crystal & space group & functional & result \\
\hline
Cu$_{15}$Sn$_{16}$I & R$\bar{3}$m, rhombohedral & r²SCAN+rVV10 & unit cell volume (hexagonal axes) 1856 Å³; number of atoms in the cell 96; volume per atom 19.33 Å³ \\
NiSn$_{4}$Sb$_{5}$ & Fmmm, orthorhombic & PET-OMat-S (machine-learned potential) & conventional cell volume 1092 Å³; number of atoms in the cell 40 \\
K$_{6}$(B$_{3}$O$_{6}$)(N$_{3}$)$_{3}$ & R32, rhombohedral & DFT-r2SCAN & conventional cell volume (hexagonal axes, Z = 3) 1262 Å³; volume per atom 17.53 Å³ \\
WRh$_{2}$Ni & I4/mmm, tetragonal & DFT-PBEsol & volume of the unit cell 105.8 Å³; number of atoms in the cell 8 \\
rhombohedral vanadium(III) oxide & - & DFT-r2SCAN & cell volume (hexagonal axes, 30 atoms) 299.1 Å³ \\
Sc$_{6}$Zn$_{6}$Sn$_{2}$Si & C2/m, monoclinic & DFT-PBEsol & unit cell volume 536.2 Å³; number of formula units Z 2 \\
MgRuIn & Pmmm & SCAN & conventional cell volume 60.06 Å³; number of atoms in the cell 3; volume per atom 20.02 Å³ \\
Ba$_{3}$P$_{3}$O$_{10}$Cl & Pca2$_{1}$, orthorhombic & r²SCAN0 & unit cell volume (Z = 4) 1123 Å³ \\
Nb$_{2}$TaMo$_{4}$ & R3m, rhombohedral & SevenNet-l3i5 (machine-learned potential) & volume of the conventional unit cell (hexagonal axes, 21 atoms) 353.0 Å³ \\
FrCsIn$_{2}$S$_{4}$ & C2, monoclinic & DFT-PBEsol & conventional cell volume (16 atoms) 553.5 Å³ \\
CaGe2NbO7 & C2 & DFT-r2SCAN & volume of the unit cell (Z = 2) 288.2 Å³ \\
ScPt$_{2}$Cu & Fm$\bar{3}$m, cubic & DFT-r2SCAN & unit-cell volume (Z = 4) 245.9 Å³; volume per atom 15.37 Å³ \\
Pb$_{2}$HfTiO$_{6}$ & Pmm2, orthorhombic & MACE-MPA-0 (machine-learned potential) & volume of the conventional unit cell 139.7 Å³; number of formula units Z 1; volume per atom 13.97 Å³ \\
ζ-Nb$_{4}$C$_{3}$ & - & DFT-PBEsol & conventional cell volume (hexagonal axes) 256.5 Å³; number of atoms in the cell 21; volume per atom 12.21 Å³ \\
Hf$_{3}$TiC$_{4}$ & Pm$\bar{3}$m, cubic & DFT-r2SCAN & cell volume 95.76 Å³; number of atoms in the cell 8; volume per atom 11.97 Å³ \\
Ce$_{3}$CmZr$_{4}$O$_{14}$ & R$\bar{3}$m, rhombohedral & r²SCAN+U & conventional cell volume (hexagonal axes) 928.0 Å³; number of atoms in the cell 66 \\